Computed values

* Sc2SnS4 (Cmcm, #63): HSE06 calculated VBM–CBM gap 1.22 eV
* TlGaF6 (R-3, #148): DD-RSH-CAM calculated VBM–CBM gap 8.42 eV